First-principles data

1. YIrGa3 (Pm-3m, no. 221): r2SCAN meta-GGA (remark: metallic, and in good metals electrons carry most of the heat) B/G ratio 2.05, v_l 4.75 km/s, transverse speed of sound 2.58 km/s, average sound velocity 2.88 km/s, θ_D 331 K, κ_ph,min 0.82 W m⁻¹ K⁻¹